| Formula | Space group | Theory | avg. Bader charge (Ba) [e] | avg. Bader charge (Au) [e] | avg. Bader charge (Ga) [e] |
|---|---|---|---|---|---|
| Au₂Ba₃Ga₄ | C2/m, no. 12 | r2SCAN meta-GGA | 1.26 | -1.12 | -0.39 |